| Crystal | Symmetry | System | Method | Resistivity due to electron-phonon scattering at 300 K [μΩ cm] | Minimum over directions of the phonon-limited resistivity ρ at 300 K (r2SCAN, with SOC correction if any) [μΩ cm] | Maximum-to-minimum directional resistivity ratio from r2SCAN with any spin-orbit coupling correction | r2SCAN electron mean free path at 300 K, including any spin-orbit correction [nm] | Drude relaxation time at 300 K (r2SCAN, with any spin-orbit correction) [fs] | Electrical resistivity of a square nanowire 8 nm wide at 300 K (r2SCAN, with any SOC correction) [μΩ cm] |
|---|---|---|---|---|---|---|---|---|---|
| Hf₂ZrB₄N | #166 | spin-orbit: if heavy | the Boltzmann equation for a metal (on r2SCAN's electron-phonon coupling, with PBEsol's spin-orbit correction) | 12.60 | 12.56 | 1.01 | 13.5 | 15.4 | 32.2 |